zinc phosphorus trisulfide (Zn2P2S6) (space group P-1, triclinic)
functional: r2SCAN+rVV10
volume of the unit cell (10 atoms): 209.9 Å³
volume per atom: 20.99 Å³

MgSc2SnO6 (space group P-6m2, hexagonal)
functional: rigid-ion Morse (force field)
unit cell volume: 124.3 Å³
number of formula units Z: 1

HfNb2Co9 (space group R-3m, rhombohedral)
functional: r²SCAN
unit cell volume (hexagonal axes): 460.4 Å³
number of atoms in the cell: 36
volume per atom: 12.79 Å³

C15 cerium dialuminide
functional: revPBE
cell volume V (Z = 8): 513.6 Å³
volume per atom: 21.40 Å³